Calculated properties

[DFT (r2SCAN)] orthorhombic Pd2Cu3Au3 (#71): hull distance = 40 meV per atom, cohesive energy per atom = 3.86 eV/atom, density of states at the Fermi level = 0.39 per eV per atom, unrenormalized Sommerfeld coefficient γ0 = 7.36 mJ/(mol K²), ρ = 14.06 g cm⁻³, spin-orbit-corrected formation energy per atom = -0.098 eV/atom
[PBEsol+DMFT] tetragonal ScTiAg4 (101) (#123), t_film = 12.8 Å: Sommerfeld coefficient γ = 35.034 mJ/(mol K²)
[DFT (r2SCAN)] tetragonal Sr2Ca2Zn (#139): hull distance = 39 meV per atom, cohesive energy per atom = 1.91 eV/atom, density of states at the Fermi level = 1.04 per eV per atom, unrenormalized Sommerfeld coefficient γ0 = 12.30 mJ/(mol K²), ρ = 2.67 g cm⁻³
[DFT (r2SCAN)] Sc2N (P63mc): hull distance = 51 meV per atom, cohesive energy per atom = 5.70 eV/atom, density of states at the Fermi level = 0.36 per eV per atom, unrenormalized Sommerfeld coefficient γ0 = 2.55 mJ/(mol K²), ρ = 3.58 g cm⁻³
[DFT (r2SCAN)] orthorhombic TbPdGe (#44): hull distance = 6 meV per atom, density of states at the Fermi level = 0.37 per eV per atom, unrenormalized Sommerfeld coefficient γ0 = 2.61 mJ/(mol K²), ρ = 9.59 g cm⁻³
[DFT (r2SCAN)] orthorhombic Pt2AgB (#63): hull distance = 0.0 meV per atom, cohesive energy per atom = 5.32 eV/atom, density of states at the Fermi level = 0.22 per eV per atom, unrenormalized Sommerfeld coefficient γ0 = 2.04 mJ/(mol K²), ρ = 15.25 g cm⁻³, spin-orbit-corrected formation energy per atom = -0.190 eV/atom
[PBEsol+DMFT] monoclinic Pt10NiPd (#8): Sommerfeld coefficient γ = 62.23 mJ/(mol K²)
[DFT (r2SCAN)] cubic MgRhCuIn (#216): hull distance = 61 meV per atom, cohesive energy per atom = 3.69 eV/atom, density of states at the Fermi level = 0.41 per eV per atom, unrenormalized Sommerfeld coefficient γ0 = 3.92 mJ/(mol K²), ρ = 8.10 g cm⁻³
[PBEsol+DMFT] SrPdP (I41md), -1.5% uniaxial strain along [100]: Sommerfeld coefficient γ = 2.880 mJ/(mol K²)
[PBEsol+DMFT] CaRh2B2 (Fddd), (010) surface, 4.6 Å film: Sommerfeld coefficient γ = 6.200 mJ/(mol K²)
[r²SCAN, harmonic, at constant volume] monoclinic Na2AlRhO4 (#12): r2SCAN harmonic phonon heat capacity at 298 K = 148.8 J/(mol K)
[DFT (r2SCAN)] orthorhombic Y3MgCu3 (#63): hull distance = 45 meV per atom, cohesive energy per atom = 3.87 eV/atom, density of states at the Fermi level = 0.79 per eV per atom, unrenormalized Sommerfeld coefficient γ0 = 13.02 mJ/(mol K²), ρ = 5.31 g cm⁻³
[r²SCAN+U] langasite Ba3Co3(TeO6)(PO4)2: isochoric molar heat capacity at 50 K = 101 J/(mol K), isochoric molar heat capacity at 100 K = 212 J/(mol K), isochoric molar heat capacity at 200 K = 343 J/(mol K), isochoric molar heat capacity at 298 K = 421 J/(mol K), isochoric molar heat capacity at 600 K = 518 J/(mol K), isochoric molar heat capacity at 1000 K = 552 J/(mol K)
[DFT (r2SCAN)] BaGa2Sb2O7 (R32): vibrational contribution to the entropy at 50 K = 49 J/(mol K), vibrational contribution to the entropy at 100 K = 119 J/(mol K), vibrational contribution to the entropy at 200 K = 232 J/(mol K), vibrational contribution to the entropy at 298 K = 318 J/(mol K), vibrational contribution to the entropy at 600 K = 499 J/(mol K), vibrational contribution to the entropy at 1000 K = 646 J/(mol K)
[DFT (r2SCAN)] cubic LaB6 (#221): electron–phonon coupling constant λ = 0.23, Σλ_ν/λ for the three lowest phonon branches (ν = 1–3) = 54 %, Tc = 0.00 K, superconducting Tc from anisotropic theory = 0.00 K, phonon-enhanced Sommerfeld coefficient = 2.3 mJ/(K² mol of formula units), density of states at the Fermi level for both spins = 0.11 per eV per atom [lab value: electron–phonon coupling constant = 0.33 (by McMillan's formula, from superconducting transition temperature), superconducting temperature = 0.122 K (inductive), Sommerfeld coefficient = 2.303 mJ/(mol K²) (single crystal, low-temperature specific heat)]
[DFT (PBEsol)] trigonal Sr2CaO3 (#164): CP(T = 300 K) = 135.12 J/(mol K), entropy at 298.15 K = 151.32 J/(mol K), direction-averaged n(0) = 1.974, refractive index difference ne − no = 0.002
[DFT (r2SCAN)] tetragonal Ti8NiAu3 (#123): hull distance = 61 meV per atom, cohesive energy per atom = 4.71 eV/atom, density of states at the Fermi level = 0.49 per eV per atom, unrenormalized Sommerfeld coefficient γ0 = 13.8 mJ/(mol K²), ρ = 8.74 g cm⁻³, spin-orbit-corrected formation energy per atom = -0.364 eV/atom
[DFT (r2SCAN)] tetragonal Sr2Ni4InGe3 (#115): hull distance = 78 meV per atom, cohesive energy per atom = 4.04 eV/atom, density of states at the Fermi level = 0.64 per eV per atom, unrenormalized Sommerfeld coefficient γ0 = 15.0 mJ/(mol K²), ρ = 6.84 g cm⁻³
[DFT (r2SCAN)] Heusler Rh2CuSn (Fm-3m): hull distance = 0.0 meV per atom, cohesive energy per atom = 4.88 eV/atom, density of states at the Fermi level = 0.39 per eV per atom, unrenormalized Sommerfeld coefficient γ0 = 3.68 mJ/(mol K²), ρ = 11.06 g cm⁻³, spin-orbit-corrected formation energy per atom = -0.364 eV/atom
[DFT (r2SCAN)] tetragonal NbPt5Cu (#123): hull distance = 77 meV per atom, cohesive energy per atom = 5.96 eV/atom, density of states at the Fermi level = 0.88 per eV per atom, unrenormalized Sommerfeld coefficient γ0 = 14.56 mJ/(mol K²), ρ = 17.13 g cm⁻³, spin-orbit-corrected formation energy per atom = -0.408 eV/atom
[DFT (r2SCAN)] tetragonal Ta4Fe3 (#139): hull distance = 43 meV per atom, cohesive energy per atom = 6.59 eV/atom, density of states at the Fermi level = 0.52 per eV per atom, unrenormalized Sommerfeld coefficient γ0 = 8.61 mJ/(mol K²), ρ = 13.94 g cm⁻³, spin-orbit-corrected formation energy per atom = -0.050 eV/atom
[DFT (r2SCAN)] tetragonal TaVSi (#129): hull distance = 52 meV per atom, cohesive energy per atom = 6.40 eV/atom, density of states at the Fermi level = 0.50 per eV per atom, unrenormalized Sommerfeld coefficient γ0 = 3.51 mJ/(mol K²), ρ = 9.92 g cm⁻³, spin-orbit-corrected formation energy per atom = -0.632 eV/atom
[r²SCAN+rVV10] tetragonal Ba4Bi2N (#139): hull distance = 86 meV per atom, cohesive energy per atom = 3.71 eV/atom, density of states at the Fermi level = 0.45 per eV per atom, unrenormalized Sommerfeld coefficient γ0 = 7.42 mJ/(mol K²), ρ = 6.24 g cm⁻³, spin-orbit-corrected formation energy per atom = -1.028 eV/atom
[DFT (r2SCAN)] tetragonal La8Pd5Au (#82): hull distance = 34 meV per atom, cohesive energy per atom = 4.66 eV/atom, density of states at the Fermi level = 1.03 per eV per atom, unrenormalized Sommerfeld coefficient γ0 = 33.9 mJ/(mol K²), ρ = 7.78 g cm⁻³, spin-orbit-corrected formation energy per atom = -0.713 eV/atom